Calculated properties

AgHgTeCl [Pbam] | r2SCAN+rVV10 | cell volume V (Z = 4) 445.9 Å³
HfSiO4 [I41md] | MACE-MPA-0 (machine-learned potential) | unit cell volume 247.2 Å³ | number of atoms in the cell 24
Li$_{2}$Mg$_{2}$SbAs [P4mm] | DFT (PBEsol) | conventional cell volume 131.0 Å³ | number of formula units Z 1
Y$_{7}$Al$_{2}$Te$_{2}$ [Imm2] | DFT (r2SCAN) | unit-cell volume 631.4 Å³ | number of atoms in the cell 22
AgIrS2 [R-3m] | hybrid DFT (HSE06) | cell volume (hexagonal axes) 235.6 Å³ | number of atoms in the cell 12 | volume per atom 19.63 Å³
ZrAgSn [P$\bar{6}$2m] | hybrid DFT (HSE06) | cell volume V 186.1 Å³ | number of formula units Z 3
CaCdSn$_{2}$ [P4/mmm] | optB88-vdW | volume of the unit cell 104.8 Å³ | number of atoms in the cell 4 | volume per atom 26.20 Å³
Ca$_{5}$Mg$_{2}$Zn$_{2}$Ga [P4/mbm] | DFT (r2SCAN) | volume of the unit cell (Z = 2) 567.4 Å³
Cs2OsZnC6N6 [Fm-3m] | hybrid DFT (HSE06) | volume of the conventional unit cell 1214 Å³ | number of atoms in the cell 64
V2Au4Al2C [P-3m1] | DFT (r2SCAN) | conventional cell volume (Z = 1) 132.4 Å³
MnRu$_{2}$RhGa$_{2}$ [C2/m] | DFT (PBEsol) (remark: not the ground state) | unit cell volume (24 atoms) 316.1 Å³ | volume per atom 13.17 Å³
WSe3 [P21/c] | DFT (PBEsol) | conventional cell volume (16 atoms) 457.5 Å³
Cd$_{2}$Sn$_{2}$S$_{3}$Se [R3m] | optB88-vdW | unit cell volume (hexagonal axes) 580.4 Å³ | number of atoms in the cell 24
Pt [Fm-3m] | DFT (PBEsol) | cell volume V (4 atoms) 60.25 Å³
RbSrI$_{3}$ [Pnma] | PET-OMAD-S+D3(BJ) (machine-learned potential) (remark: doubtful: it relaxed to a cell whose proportions differ from the given one's by over 8%) | volume of the conventional unit cell (20 atoms) 782.0 Å³
AgZn2InPo4 [I-42m] | hybrid DFT (HSE06) | unit cell volume (Z = 2) 554.1 Å³
La2SbTe [Cmme] | vdW-DF3-opt2 | conventional cell volume (32 atoms) 1083 Å³
Rb$_{2}$Ga$_{2}$B$_{2}$P$_{4}$O$_{16}$(OH)$_{2}$ [P1] | DFT (r2SCAN) | conventional cell volume (Z = 1) 345.6 Å³
KTi3Bi5 intermetallic [P6/mmm] | r2SCAN+rVV10 | volume of the unit cell 263.1 Å³ | number of atoms in the cell 9
Ni$_{6}$AgSb [P$\bar{6}$m2] | SevenNet-l3i5 (machine-learned potential) | conventional cell volume (8 atoms) 101.5 Å³
Sr$_{2}$AcPaSb$_{4}$ [P2/m] | r2SCAN+rVV10 | volume of the conventional unit cell 284.7 Å³ | number of atoms in the cell 8 | volume per atom 35.59 Å³
Ti$_{4}$N [Pm$\bar{3}$m] | BLYP | unit cell volume 74.49 Å³ | number of atoms in the cell 5
MgNi$_{2}$H$_{5}$ [Cmmm] | DFT (r2SCAN) | unit cell volume (16 atoms) 111.7 Å³
LiAuS$_{2}$ [P4$_{2}$/mmc] | r2SCAN+rVV10 | unit cell volume 159.3 Å³ | number of atoms in the cell 8